DFT results

Task: estimate the r2SCAN+D3(BJ) result for zinc-blende BeSe in F-43m.
Answer: unit cell volume 135.7 Å³ and number of atoms in the cell 8

Task: estimate the r2SCAN result for tetragonal CuNi2Fe in I4/mmm.
Answer: unit cell volume 88.48 Å³ and number of atoms in the cell 8